Calculated properties

GGA-PBEsol gives Ca₂In₂O₅ (Ima2) a conventional cell volume of 505.3 Å³, a number of atoms in the cell of 36 and a volume per atom of 14.04 Å³.

PBE+U gives CoAu₂O₄ (Pnma) a cell volume V of 385.3 Å³ and a number of atoms in the cell of 28.

LDA gives AlGaN2 (Pmma) a volume of the conventional unit cell (8 atoms) of 117.9 Å³.

PET-OMAD-S (machine-learned potential) predicts that V₃Re₄ (R3̄) has a unit-cell volume (hexagonal axes, Z = 6) of 577.1 Å³ and a volume per atom of 13.74 Å³.

LDA gives Sr₂CaAsPO₈ (R3m) a unit cell volume (hexagonal axes) of 480.9 Å³, a number of atoms in the cell of 39 and a volume per atom of 12.33 Å³.

r²SCAN gives ZrGeSi₂O₈ (P3) a unit-cell volume of 224.3 Å³ and a number of atoms in the cell of 12.

HISS+SOC predicts that kesterite Cu₂ZnGeTe₄ has a volume of the unit cell (16 atoms) of 435.2 Å³.

LDA predicts that InAl₄P₅ (I4̄) has a volume of the conventional unit cell of 416.9 Å³ and a number of formula units Z of 2.